Calculated properties

formula & space group & theory & result \\
\hline
gallium ruthenium oxide (GaRuO$_4$) & P2$_1$/c & r²SCAN & Neel temperature 242 K; mean field temperature 419 K; Curie Weiss temperature -460 K; magnon bandwidth 97 meV; fastest magnon speed 40 km/s; slowest magnon speed 9.4 km/s \\
aluminum osmium oxide (AlOsO$_4$) & I4$_1$md & r²SCAN & Neel temperature 278 K; mean field temperature 497 K; Curie Weiss temperature -611 K; magnon bandwidth 115 meV; fastest magnon speed 38 km/s \\
scandium niobium germanide (ScNbGe) & I4/mmm & r²SCAN & Neel temperature 134 K; mean field temperature 173 K; Curie Weiss temperature 142 K; magnon bandwidth 295 meV \\
magnesium zinc manganese fluoride (MgZnMnF$_6$) & P$\bar{3}$1c & r2SCAN+U & Neel temperature 1.5 K; mean field temperature 1.9 K; Curie Weiss temperature -1.5 K; magnon bandwidth 0.20 meV; fastest magnon speed 0.12 km/s; slowest magnon speed 0.09 km/s \\